DFT results

At the r²SCAN level, Al5Ag5SrBa (space group Amm2, No. 38) shows an elastic stiffness C11 of 122 GPa, an elastic stiffness C12 of 33.4 GPa, an elastic stiffness C13 of 47.8 GPa, an elastic stiffness C22 of 94.9 GPa, an elastic stiffness C23 of 45.3 GPa and an elastic stiffness C33 of 101 GPa. According to r2SCAN+rVV10, chalcopyrite silver selenogallate (300 K) has a cubic anharmonic force as a percentage of the harmonic force at classical thermal displacements of 22, a percentage contribution of four-phonon processes to the scattering of heat-carrying phonons of 34 and a 100 × κC/(κP + κC) of 20. According to r2SCAN+rVV10, tungsten(VI) oxytetrafluoride (space group I4, No. 79) has a modulus of rigidity (G) of 18.0 GPa, a Young's modulus E of 43.3 GPa, a Poisson ratio of 0.20, a density ρ of 5.80 g cm⁻³, a bulk modulus of 19.9 GPa and an elastic anisotropy index Aᵁ of 2.7. As measured, WOF4 (phase not stated) has a density of 5.07 g/cm³. At the r²SCAN level, Au3NiSc4 (space group P4/mmm, No. 123) shows a 400–700 nm absorption cross section per volume of a sphere in water in the small-particle limit of 25 μm²/μm³ and a 700–1350 nm absorption cross section per volume of a sphere in water in the small-particle limit of 9.9 μm²/μm³. At the HSE06 fit to orders, Monte Carlo level, CrSe (space group I4/mmm) (transition: Néel) shows a Néel point from a fit to magnetic orders with the HSE06 hybrid functional of 736 K. In experiments on CrSe (NiAs type, P63/mmc), the Néel temperature is 280 K (powder, approximate, neutron diffraction). According to r²SCAN, AlCuTi4 (space group P4/mmm, No. 123) (+0.75% biaxial strain parallel to (110)) has a unit cell dimension a of 2.918 angstrom, a unit-cell edge length c of 11.31 angstrom, a density ρ of 4.860 g cm⁻³, an average nearest-neighbor distance of 2.760 angstrom, a minimum first-shell distance around Al of 2.836 angstrom and a largest Al–ligand distance in the first coordination shell of 2.918 angstrom. According to r²SCAN, BeMo on an a-ZrO2 substrate (remark: a learned potential made the glass) has a vacuum work function of the separated metal slab of 4.064 eV and a W_sep (unrelaxed) of 2.972 J/m^2. According to r2SCAN+rVV10, NiO4F2 (space group Pca21, No. 29) has a density-of-states mass of conduction electrons of 18 m₀, an effective conduction band density of states (300 K) of 1.8e+21 cm⁻³, a separation between the lowest conduction band and the next one of the same spin of 0.00 eV, a hole effective mass mp* of 44 m₀, a m*_DOS,h of 24 m₀ and an effective DOS Nv (T = 300 K) of 2.9e+21 cm⁻³. According to LDA, copper antimony ditelluride (space group Cmmm, No. 65) has a density of states within about 0.2 eV of the Fermi energy of 0.492 states/eV per atom. According to r²SCAN, GaNi9V2 (space group P4/mmm, No. 123) has a bare plasma frequency ωpl of 2.45 eV, a Fermi-surface rms average of vF of 1.90 ×10⁵ m/s, an electrical resistivity times electron MFP of 19.1 ×10⁻¹⁶ Ω m², a smallest intraband plasma frequency of 1.89 eV, a maximum plasma energy ħω_p of 2.68 eV and a resistivity × MFP along the best axis of 15.4 ×10⁻¹⁶ Ω m². At the PET-OMAD-S (machine-learned potential) level, YNi2Si2 (space group I4/mmm) (+2% biaxial strain in the (110) plane) shows a strain energy of 7.415 meV atom⁻¹ and an average in-plane normal stress (+ tensile, − compressive) of 4.030 GPa. At the r2SCAN with HSE06 band edges level, N on O's site in BaZn2(PO4)2 (space group P21/c) (site 4e at 0.23 0.08 0.8, in the growth that favours it most) shows a formation energy (EF = Eg/2) of 2.30 eV.